Computed values

r²SCAN+rVV10 gives Rb2KBi2ScS6 (P-3m1, trigonal) a total spin moment per formula unit of 0.00 μB.
r²SCAN predicts that Nb3Cr (Pm-3n) has a total spin moment per formula unit of 1.89 μB.
r²SCAN predicts that TaMo3O8 (R-3) (remark: another spin order may be lower) has a total spin moment per formula unit of 7.00 μB.
GGA-PBE predicts that Cr3CP (Cmcm, orthorhombic) has a total spin moment per formula unit of 0.00 μB.
GGA-PBE predicts that Gd3Sc4InO12 (P3m1, trigonal) (remark: another spin order may be lower) has a total spin moment per formula unit of 21.0 μB.
r²SCAN predicts that L12 Ti3Al (Pm-3m) has a total spin moment per formula unit of 0.00 μB.
r²SCAN+rVV10 gives BeIn2S4 (I-42m) a total spin moment per formula unit of 0.00 μB.
GGA-PBE gives ThSbTe (P4/nmm) a total spin moment per formula unit of 0.00 μB.